{"formula": "beta-gallium oxide", "case": "Sn_Ga", "xc": "HSE06 hybrid DFT", "total spin moment for q = +1 [Bohr magnetons]": 0}
{"formula": "ZnCdMg₆O₈", "sg": "#123", "xc": "r2SCAN meta-GGA", "phonon free energy at 50 K [meV/atom]": 64, "phonon free energy at 100 K [meV/atom]": 63, "phonon free energy at 200 K [meV/atom]": 56, "phonon free energy at 298 K [meV/atom]": 42, "phonon free energy at 600 K [meV/atom]": -39, "phonon free energy at 1000 K [meV/atom]": -202}
{"formula": "tricopper silicide (Cu₃Si)", "sg": "#44", "xc": "r2SCAN meta-GGA", "ρλ along the worst axis [×10⁻¹⁶ Ω m²]": 10.3}
{"formula": "Co₀.₅Ni₀.₅Si", "sg": "#198", "case": "chemically disordered alloy", "xc": "r2SCAN meta-GGA", "⟨d_NN(Co–Co)⟩ [Å]": 2.74, "mean nearest-neighbour Co–Ni distance [Å]": 2.72, "mean nearest-neighbour Co–Si distance [Å]": 2.35, "⟨d_NN(Ni–Ni)⟩ [Å]": 2.70, "mean nearest-neighbour Ni–Si distance [Å]": 2.38}